Calculated properties

[r²SCAN+rVV10] CsBePaS4 [P21/m, monoclinic]: nearest neighbours (Be–S) = 2.08 Å, nearest neighbours (Pa–S) = 2.60 Å, nearest neighbours (Cs–S) = 3.36 Å
[r²SCAN+U+rVV10] RbCuCl3 [Pbcn, orthorhombic]: nearest neighbours (Cu–Cl) = 2.29 Å, nearest neighbours (Rb–Cl) = 3.36 Å
[r²SCAN+rVV10] SrTmInBr6 [P-31c, trigonal]: nearest neighbours (Tm–Br) = 2.76 Å, nearest neighbours (Sr–Br) = 3.03 Å, nearest neighbours (In–Br) = 3.25 Å
[DFT (r2SCAN)] Ca3Cu2Al9 [Immm, orthorhombic]: nearest neighbours (Cu–Al) = 2.51 Å, nearest neighbours (Al–Al) = 2.65 Å, nearest neighbours (Ca–Al) = 3.14 Å